First-principles data

[r²SCAN+U+rVV10 shifted to the HSE06 gap] Rb2VBr4Cl2 in I4/mmm: refractive index at long wavelengths = 2.03, electronic permittivity = 4.14, refractive index at 589 nm = 2.36, birefringence at long wavelengths = 0.089, birefringence at 589 nm = 0.346, onset of direct absorption at 1 per μm = 2.15 eV